Ti5MoN6 (C2/m)
functional: GFN1-xTB (tight binding)
cell volume V: 218.2 Å³
number of formula units Z: 2
volume per atom: 9.092 Å³

monoclinic F₆K₂MgPd (C2/m, #12)
functional: rev-vdW-DF2
volume of the unit cell: 305.2 Å³
number of atoms in the cell: 20
volume per atom: 15.26 Å³